DFT results

| compound | method | remark | result |
|---|---|---|---|
| amorphous HfLaAlOxNy (Hf:La:Al = 50:39:11, O:N = 87:13) | r2SCAN+rVV10 | a learned potential made the glass; this method failed its lab check; its conductivities tend to be low | Allen-Feldman thermal conductivity (100 K) 0.398 W/(m K); Allen-Feldman thermal conductivity (150 K) 0.535 W/(m K); Allen-Feldman thermal conductivity (200 K) 0.634 W/(m K); Allen-Feldman thermal conductivity (250 K) 0.704 W/(m K); Allen-Feldman thermal conductivity (400 K) 0.813 W/(m K); Allen-Feldman thermal conductivity (500 K) 0.846 W/(m K) |
| amorphous Zn₂₃.₅Si₁₂.₃Ge₅.₃O₅₈.₈ | r2SCAN+rVV10 | a learned potential made the glass; this method failed its lab check; its conductivities tend to be low | Allen-Feldman thermal conductivity (600 K) 0.735 W/(m K) |
| amorphous Hf0.7Si0.3O2 | r2SCAN+rVV10 | a learned potential made the glass; this method failed its lab check; its conductivities tend to be low | Allen-Feldman thermal conductivity (100 K) 0.347 W/(m K); Allen-Feldman thermal conductivity (150 K) 0.472 W/(m K); Allen-Feldman thermal conductivity (200 K) 0.567 W/(m K); Allen-Feldman thermal conductivity (250 K) 0.637 W/(m K); Allen-Feldman thermal conductivity (400 K) 0.756 W/(m K); Allen-Feldman thermal conductivity (500 K) 0.795 W/(m K) |
| amorphous Sn0.39Al0.31Ga0.3O1.695 | r2SCAN+rVV10 | a learned potential made the glass; this method failed its lab check; its conductivities tend to be low | Allen-Feldman thermal conductivity (100 K) 0.428 W/(m K); Allen-Feldman thermal conductivity (150 K) 0.598 W/(m K); Allen-Feldman thermal conductivity (200 K) 0.720 W/(m K); Allen-Feldman thermal conductivity (250 K) 0.809 W/(m K); Allen-Feldman thermal conductivity (400 K) 0.953 W/(m K); Allen-Feldman thermal conductivity (500 K) 0.999 W/(m K) |
| amorphous Zr0.48Al0.32Hf0.2O1.84 | r2SCAN+rVV10 | a learned potential made the glass; this method failed its lab check; its conductivities tend to be low | Allen-Feldman thermal conductivity (600 K) 1.18 W/(m K) |
| amorphous Ge0.28Sb0.36Te0.17S0.19 | r2SCAN+rVV10 | a learned potential made the glass; this method failed its lab check; its conductivities tend to be low | Allen-Feldman thermal conductivity (100 K) 0.151 W/(m K); Allen-Feldman thermal conductivity (150 K) 0.158 W/(m K); Allen-Feldman thermal conductivity (200 K) 0.162 W/(m K); Allen-Feldman thermal conductivity (250 K) 0.163 W/(m K); Allen-Feldman thermal conductivity (400 K) 0.165 W/(m K); Allen-Feldman thermal conductivity (500 K) 0.165 W/(m K) |
| amorphous Si0.86Mg0.14O1.86 | r2SCAN+rVV10 | a learned potential made the glass; this method failed its lab check; its conductivities tend to be low | Allen-Feldman thermal conductivity (100 K) 0.464 W/(m K); Allen-Feldman thermal conductivity (150 K) 0.647 W/(m K); Allen-Feldman thermal conductivity (200 K) 0.774 W/(m K); Allen-Feldman thermal conductivity (250 K) 0.865 W/(m K); Allen-Feldman thermal conductivity (400 K) 1.03 W/(m K); Allen-Feldman thermal conductivity (500 K) 1.08 W/(m K) |
| amorphous Al0.58Zr0.35Hf0.07O1.71 | r2SCAN+rVV10 | a learned potential made the glass; this method failed its lab check; its conductivities tend to be low | Allen-Feldman thermal conductivity (100 K) 0.453 W/(m K); Allen-Feldman thermal conductivity (150 K) 0.692 W/(m K); Allen-Feldman thermal conductivity (200 K) 0.878 W/(m K); Allen-Feldman thermal conductivity (250 K) 1.02 W/(m K); Allen-Feldman thermal conductivity (400 K) 1.24 W/(m K); Allen-Feldman thermal conductivity (500 K) 1.32 W/(m K) |
| amorphous Hf0.59Al0.3Ti0.11O1.85 | r2SCAN+rVV10 | a learned potential made the glass; this method failed its lab check; its conductivities tend to be low | Allen-Feldman thermal conductivity (600 K) 1.02 W/(m K) |
| amorphous As0.13Te0.63Se0.24 | r2SCAN+rVV10 | a learned potential made the glass; this method failed its lab check; its conductivities tend to be low | Allen-Feldman thermal conductivity (600 K) 0.137 W/(m K) |
| amorphous Ge–As–Se (30 at.% Ge, 40 at.% As and 30 at.% Se) | r2SCAN+rVV10 | a learned potential made the glass; this method failed its lab check; its conductivities tend to be low | Allen-Feldman thermal conductivity (600 K) 0.188 W/(m K) |
| amorphous Si–B–C–N (16 at.% Si, 8 at.% B, 57 at.% C and 19 at.% N, 2.788 g/cm3) | r2SCAN+rVV10 | a learned potential made the glass; the alloy has partly unmixed; this method failed its lab check; its conductivities tend to be low | Allen-Feldman thermal conductivity (100 K) 0.472 W/(m K); Allen-Feldman thermal conductivity (150 K) 0.816 W/(m K); Allen-Feldman thermal conductivity (200 K) 1.12 W/(m K); Allen-Feldman thermal conductivity (250 K) 1.37 W/(m K); Allen-Feldman thermal conductivity (400 K) 1.87 W/(m K); Allen-Feldman thermal conductivity (500 K) 2.05 W/(m K) |
| amorphous C65B35 at 2.583 g/cm³ | r2SCAN+rVV10 | a learned potential made the glass; this method failed its lab check; its conductivities tend to be low | Allen-Feldman thermal conductivity (600 K) 2.84 W/(m K) |
| amorphous Nb0.51Ti0.27La0.22O2.145 | r2SCAN+rVV10 | a learned potential made the glass; this method failed its lab check; its conductivities tend to be low | Allen-Feldman thermal conductivity (100 K) 0.407 W/(m K); Allen-Feldman thermal conductivity (150 K) 0.560 W/(m K); Allen-Feldman thermal conductivity (200 K) 0.670 W/(m K); Allen-Feldman thermal conductivity (250 K) 0.749 W/(m K); Allen-Feldman thermal conductivity (400 K) 0.882 W/(m K); Allen-Feldman thermal conductivity (500 K) 0.925 W/(m K) |
| amorphous SiMgOxNy (Si:Mg = 95:5, O:N = 84:16) | r2SCAN+rVV10 | a learned potential made the glass; the cells have voids; this method failed its lab check; its conductivities tend to be low | Allen-Feldman thermal conductivity (100 K) 0.440 W/(m K); Allen-Feldman thermal conductivity (150 K) 0.636 W/(m K); Allen-Feldman thermal conductivity (200 K) 0.776 W/(m K); Allen-Feldman thermal conductivity (250 K) 0.879 W/(m K); Allen-Feldman thermal conductivity (400 K) 1.07 W/(m K); Allen-Feldman thermal conductivity (500 K) 1.13 W/(m K) |
| amorphous ZrYSiOxNy (Zr:Y:Si = 67:26:7, O:N = 64:36) | r2SCAN+rVV10 | a learned potential made the glass; this method failed its lab check; its conductivities tend to be low | Allen-Feldman thermal conductivity (600 K) 1.09 W/(m K) |